DFT results

AM05 gives AgBeAs [P63/mmc] a unit-cell volume of 96.32 Å³ and a number of formula units Z of 2. PBEsol gives MgZnTe2 [P-4m2, no. 115] a volume of the conventional unit cell of 122.0 Å³ and a number of formula units Z of 1. PBE gives LiMn6Ge4Si2 [P6/mmm, no. 191] a cell volume V (13 atoms) of 178.8 Å³. r2SCAN+D3(BJ) predicts that PH2F3 [Cmcm, no. 63] (remark: doubtful: two programs disagree under rVV10) has a unit cell volume (24 atoms) of 267.6 Å³. r2SCAN predicts that Ba4SrInAl5 [P-6m2, no. 187] has a unit cell volume of 354.9 Å³, a number of formula units Z of 1 and a volume per atom of 32.26 Å³. r2SCAN predicts that Sr2CoPd2Si [C2/m, no. 12] has a volume of the conventional unit cell (12 atoms) of 233.5 Å³ and a volume per atom of 19.46 Å³. r2SCAN+rVV10 gives TlIn2I3 [P-3m1, no. 164] a cell volume V of 218.8 Å³ and a number of atoms in the cell of 6. optB88-vdW gives PtMn [P4/mmm] (remark: not the ground state) a volume of the conventional unit cell (Z = 1) of 30.07 Å³ and a volume per atom of 15.04 Å³. SCAN+rVV10 predicts that RuPt3 [P4/mmm] has a conventional cell volume (Z = 1) of 57.34 Å³. r2SCAN+rVV10 predicts that V2MoO6F4 [Cmc21] has a conventional cell volume of 663.5 Å³ and a number of formula units Z of 4. PBEsol gives KSrSCl [R3m, no. 160] a cell volume (hexagonal axes) of 350.1 Å³ and a number of formula units Z of 3. r2SCAN predicts that Hf2GaN [P63/mmc, no. 194] has a unit-cell volume of 123.0 Å³, a number of formula units Z of 2 and a volume per atom of 15.38 Å³.